Crystal	Symmetry	Case	Theory	Remark	Result
orthorhombic IrGd2O6	P2_12_12_1	-	r²SCAN	-	stiffness matrix element C44 52.9 GPa; stiffness matrix element C55 61.4 GPa; stiffness matrix element C66 69.7 GPa
monoclinic strontium orthosilicate	-	-	diffusion Monte Carlo on cohesion (with LDA's fixed nodes)	-	diffusion Monte Carlo cohesive energy 6.07 eV atom⁻¹
P63/mmc Ti2GaC(0001) on Fm-3m Cu(111)	-	-	r²SCAN+rVV10	-	ideal work of separation 4.25 J/m^2; shortest interfacial contact distance 2.44 Å; contact potential difference (CPD) -0.101 eV
monoclinic Ag2TeSeS2	Cc	-	HSE06	-	computed Eg^dir 1.70 eV; computed electronic band gap Eg with SOC included 1.63 eV; computed lowest direct energy gap with spin–orbit effects 1.65 eV
orthorhombic Pt3Fe2V3	Immm	-	r²SCAN	-	ε2 at 3 eV excluding the intraband (Drude) term 24; ε2 at 5 eV excluding the intraband (Drude) term 8.7
cubic Fe2Ba2O7	Fd-3m	-	PBEsol	-	net magnetic moment μ 0.52 μB/atom
α-diplatinum silicide	-	(100) plane strained biaxially by +2.4%, remaining dimensions unchanged	HSE12	-	computed electronic band gap 0.00 eV
Co5Ga4Bi2	C2/m	-	r²SCAN	-	crystal density 9.40 g/cc; energy above the convex hull of competing phases 103 meV per atom; E_coh per atom 3.63 eV atom⁻¹; electronic density of states at the Fermi level N(EF) 0.43 per eV per atom
triclinic NbCs2BrCl6	P-1	-	r²SCAN+rVV10	-	energy above the convex hull 57 meV per atom; E_coh per atom 3.61 eV atom⁻¹; crystal density 3.26 g/cc
B3 beryllium sulfide	-	vacancy on the sulfur sublattice (VS)	HSE06	-	(2+/1+) level relative to the valence band maximum 2.16 eV; (2+/1+) level's depth below the conduction band minimum 1.93 eV; (1+/0) level relative to the valence band maximum 2.30 eV; donor ionization energy (1+/0) 1.80 eV
monoclinic U2LiCs3Te6	C2/m	-	r²SCAN+rVV10	-	ħω_p 0.40 eV; RMS Fermi velocity 1.18 ×10⁵ m/s; ρλ 400 ×10⁻¹⁶ Ω m²; minimum plasma frequency 0.06 eV; highest plasma frequency ωp in any direction 0.57 eV; electrical resistivity times electron mean free path (ρ·λ) for transport along the best axis 196 ×10⁻¹⁶ Ω m²
rhombohedral La4Ti3O12(0001) covered by pyroxene-type BiGaO3(010)	-	-	r²SCAN+rVV10	-	ideal work of separation 1.04 J/m^2; shortest interfacial contact distance 2.33 Å; interface dipole 0.00792 eV
Na5BiO5	C2/m	-	r²SCAN	-	mean Bader effective charge QB of Na 0.85 e; mean Bader effective charge QB of Bi 2.46 e; mean Bader effective charge QB of O -1.35 e
monoclinic SrBa15O4F24(24-1) slab	Cm	-	r²SCAN	-	surface energy per unit area 0.38 J/m^2
LiUO2(AsO4)·4H2O	P4/n	holes	HSE06+SOC	The holes are so heavy that they may hop rather than move in bands, which the calculation assumes	maximum power factor per unit relaxation time (PF/τ) at 300 K 3.7 ×10¹⁰ W/(m K² s); maximum power factor per unit relaxation time (PF/τ) at 600 K 3.2 ×10¹⁰ W/(m K² s); maximum power factor per unit relaxation time (PF/τ) at 900 K 3.3 ×10¹⁰ W/(m K² s)
orthorhombic LiFr2PS4	Fddd	-	r²SCAN+rVV10	-	density of states effective mass for electrons 0.93 m_0; CB effective density of states at 300 K 2.2e+19 cm⁻³; energy offset of the second conduction band from the first 0.09 eV; hole effective mass 3.2 m_0; hole density-of-states effective mass 3.8 m_0; effective DOS Nv (T = 300 K) 1.9e+20 cm⁻³
NbMoAl6	P4/mmm	-	time-dependent r²SCAN	-	energy of the dominant peak in the electron energy-loss spectrum from time-dependent DFT 17.8 eV
monoclinic Y6Nd6B5I49	C2	neutral vacancy on the boron sublattice (VB), B-rich conditions	r²SCAN	-	formation energy E_f 0.56 eV
orthopyroxene magnesium metagermanate	-	germanium-on-magnesium antisite defect (GeMg), Wyckoff 8c, x = 0.15, y = 0.12, z = 0.16, in the chemical potential limit that most favors the defect	r²SCAN with HSE06 band edges	further charges may be stable	charge-state +2 formation energy (EF at the VB maximum) -5.07 eV; charge-state +1 formation energy (EF at the VB maximum) -1.34 eV; charge-state 0 formation energy (EF at the VB maximum) 2.09 eV
trigonal In2Ni2Sb	P-3m1	-	r²SCAN	-	crystal density 8.633 g/cc; ⟨dNN⟩ 2.664 Å; lattice parameter a 4.380 Å; c lattice constant 5.427 Å; average nearest-neighbor distance at the 7-coordinate Ni site 2.705 Å
monoclinic NbTaO2I6	Cm	-	PBEsol	doubtful	reciprocal of the direction-averaged inverse hole effective mass 0.830 m_0
rhombohedral MnTeS2	R-3m	under biaxial strain of -2% in the (0001) plane	LDA	-	cell volume per atom 18.0 Å3/atom
rhombohedral MnY3K3S8	R-3m	-	r²SCAN+rVV10	-	cell volume per atom 25.9 Å3/atom
Gd2NCl3	Pbcn	(010) surface, ending in 0.5 Cl (out of NCl) over Gd, Cl, NCl0.5 (out of NCl) and Cl	r²SCAN	-	change in distance of the outermost Cl atoms from the slab midplane on relaxation -0.21 Å